{"formula": "trigonal CaSi(PO₄)₂", "sg": "P3̄", "xc": "r2SCAN + spin-orbit coupling", "valence-band spin-splitting energy [meV]": 0.00, "spin-splitting parameter α of the valence band [eV Å]": 0.00, "conduction-band spin splitting [meV]": 0.00, "linear spin-splitting coefficient of the conduction band [eV Å]": 0.00}
{"formula": "RuNiCuAl2", "sg": "I4mm", "case": "+1.2% uniaxial strain along [110]", "xc": "SevenNet-l3i5 (machine-learned potential)", "energy difference ΔE with respect to the unstrained lattice [meV atom⁻¹]": 1.144, "stress along the uniaxial loading direction (positive for tension) [GPa]": 2.405}
{"formula": "α-germanium", "case": "bismuth-vacancy complex", "xc": "HSE06 hybrid DFT", "binding energy Eb (positive = bound) for Fermi energy at the valence band edge [eV]": 1.31, "binding energy Eb (positive = bound) for Fermi energy at mid-gap [eV]": 1.63, "binding energy Eb (positive = bound) for Fermi energy at the conduction band edge [eV]": 1.99, "binding energy Eb (positive = bound) for neutral pair from neutral constituents [eV]": 2.06}
{"formula": "rhombohedral rubidium ytterbium oxide (RbYbO₂)", "sg": "R3̄m", "xc": "HSE06+BSE", "exciton binding energy (lowest direct state) [eV]": 0.606, "energy of the lowest optically active exciton [eV]": 4.783, "589 nm refractive index with excitonic contributions included": 1.936}
{"formula": "hexagonal uranium chromium phosphide (UCr₆P₄)", "sg": "P6̄m2", "xc": "r2SCAN meta-GGA", "total magnetic moment per atom [Bohr magnetons per atom]": 0.00}
{"formula": "monoclinic Ti-Pt-Ga compound Ti₃Pt₂Ga₄", "sg": "C2/m", "xc": "r2SCAN meta-GGA", "average atomic basin volume of titanium from Bader analysis [Å3]": 11.0, "average atomic basin volume of platinum from Bader analysis [Å3]": 22.8, "average atomic basin volume of gallium from Bader analysis [Å3]": 15.4}
{"formula": "Mn4CoPtNi4", "sg": "P4/m", "case": "+3% biaxial strain in the (001) plane, other dimensions held", "xc": "PBEsol+DMFT", "remark": "not the ground state", "largest local d moment surviving at long times in the paramagnet [μ_B]": 3.562, "max. d-shell μ_inst [μ_B]": 3.719}
{"formula": "Ag2ScInS4", "sg": "P2221", "xc": "DFT (PBEsol)", "V/N [Å³ per atom]": 23.5}
{"formula": "tetragonal Mg-Fe-Sn compound MgFeSn₄", "sg": "I4/mcm", "xc": "r2SCAN meta-GGA", "ρλ along the worst axis [×10⁻¹⁶ Ω m²]": 43.6}
{"formula": "monoclinic Cu₂ZrSeS₂", "sg": "Cm", "xc": "HSE06 hybrid DFT", "maximum phonon frequency at Γ (simulation cell) [cm-1]": 364.6, "energy relative to the composition-weighted average of Cu₂ZrS₃ and Cu₂ZrSe₃ in their C2/m forms [meV atom⁻¹]": 2.173}
{"formula": "Au2AsPO8", "sg": "C2", "xc": "DD-RSH-CAM", "theoretical minimum direct band gap [eV]": 5.408}
{"formula": "Cu3Cr4(PO4)6", "sg": "P-1", "xc": "r2SCAN+U", "formation energy relative to the convex hull [meV atom⁻¹]": 4, "mass density [g/cm³]": 4.06}